According to r2SCAN+rVV10, HgSnCl₆ [R3̄, rhombohedral] has a unit cell volume (hexagonal axes) of 593.5 Å³ and a number of formula units Z of 3.
According to r²SCAN, Sr₂RhVO₆ [I4/m, tetragonal] has a unit cell volume of 232.2 Å³ and a number of atoms in the cell of 20.
At the PET-MAD-S 1.6 (machine-learned potential) level, ZrTaN2 [P-6m2] shows a unit cell volume (Z = 1) of 44.79 Å³.
According to PET-OMat-S+D3(BJ) (machine-learned potential), tin dioxide [P3₂21, trigonal] has a unit cell volume of 146.5 Å³ and a number of formula units Z of 3.
At the HSE06 level, HgBe₄Se₄Te [Imm2, orthorhombic] shows a unit cell volume of 404.4 Å³ and a number of atoms in the cell of 20.
At the r²SCAN level, Rh₆Al₅Ga₃ [Pm, monoclinic] shows a unit cell volume of 205.3 Å³ and a number of formula units Z of 1.
According to MACE-MPA-0 (machine-learned potential), Ru₄CoPtNi₂ [P4/mmm, tetragonal] has a unit cell volume of 104.5 Å³ and a number of formula units Z of 1.
According to LDA, cadmium oxide [Fm3̄m, cubic] has a unit cell volume (8 atoms) of 101.7 Å³.
According to TPSS, TaGeSi [I4mm, tetragonal] has a unit cell volume (6 atoms) of 90.69 Å³.
According to r2SCAN+rVV10, Ni₂GaSb [P6̄m2, hexagonal] has a unit cell volume of 61.32 Å³, a number of formula units Z of 1 and a volume per atom of 15.33 Å³.
At the HSE06 level, ilmenite-type LiNbO3 [R-3] shows a unit cell volume (hexagonal axes) of 333.5 Å³ and a number of formula units Z of 6.
According to PBEsol, Nb₂Se₅ [C2/c, monoclinic] has a unit cell volume (Z = 4) of 642.1 Å³.
According to MACE-MPA-0 (machine-learned potential), infinite-layer CaCuO₂ has a unit cell volume of 48.39 Å³ and a number of atoms in the cell of 4.
At the r2SCAN+rVV10 level, LaAg₃Sb₂ [P6̄m2, hexagonal] shows a unit cell volume of 142.6 Å³ and a number of formula units Z of 1.
At the PBEsol level, ZrSc7Bi4 [I-42m] shows a unit cell volume of 568.6 Å³, a number of formula units Z of 2 and a volume per atom of 23.69 Å³.
According to r²SCAN, K₂LiVO₄ [Cmc2₁, orthorhombic] has a unit cell volume of 494.7 Å³ and a number of atoms in the cell of 32.
According to PBEsol, Hf₃Ir₄Al [P4/mmm, tetragonal] has a unit cell volume (Z = 1) of 129.0 Å³.
According to r2SCAN+rVV10, Rb₂KIrBr₆ [Fm3̄m, cubic] has a unit cell volume (40 atoms) of 1327 Å³.
According to r2SCAN+rVV10, NaPuI₄ [C2/m, monoclinic] has a unit cell volume (Z = 2) of 490.0 Å³.
At the PET-MAD-S 1.6 (machine-learned potential) level, Na₃AsSe₃ [P2₁3, cubic] shows a unit cell volume (Z = 4) of 704.8 Å³.
At the r2SCAN+SOC level, Th₂SbN₂ [I4/mmm, tetragonal] shows a unit cell volume of 226.8 Å³ and a number of atoms in the cell of 10.
At the r²SCAN level, Au₂C₃S₃ [C2/m, monoclinic] shows a unit cell volume (Z = 4) of 569.3 Å³.
At the SevenNet-0 (machine-learned potential) level, Cs₂PtF₄Cl₂ [I4/mmm, tetragonal] shows a unit cell volume of 436.4 Å³ and a number of atoms in the cell of 18.
At the HSE06 level, orthorhombic potassium thiocyanate shows a unit cell volume of 351.2 Å³, a number of atoms in the cell of 16 and a volume per atom of 21.95 Å³.